## cubic MnSr2NaH6 in Fm-3m, #225
r2SCAN results
cohesive energy: 2.62 eV/atom
density: 3.81 g/cm³

## tetragonal Ba2S in P4/nmm, #129
r2SCAN+rVV10 results
cohesive energy: 4.08 eV/atom
density: 3.92 g/cm³

## rhombohedral NpU3Li4S8 in R-3m, #166
r2SCAN results
cohesive energy: 4.94 eV/atom
density: 6.02 g/cm³
formation energy with spin-orbit coupling: -1.733 eV/atom

## trigonal Ca2SrP2 in P-3m1, #164
AFQMC results
cohesive energy: 3.721 eV/atom

## monoclinic ScCe2Tl3S6 in C2/m, #12
r2SCAN+rVV10 results
cohesive energy: 4.84 eV/atom
density: 5.94 g/cm³
formation energy with spin-orbit coupling: -1.595 eV/atom

## InAl2P2Sb in Cm
AFQMC results
cohesive energy: 3.738 eV/atom

## monoclinic Au2GeV2Se4 in P21/c, #14
r2SCAN+rVV10 results
cohesive energy: 4.11 eV/atom
density: 8.39 g/cm³
formation energy with spin-orbit coupling: -0.515 eV/atom

## rhombohedral Ba3S2 in R-3m, #166
r2SCAN+rVV10 results
cohesive energy: 4.46 eV/atom
density: 3.96 g/cm³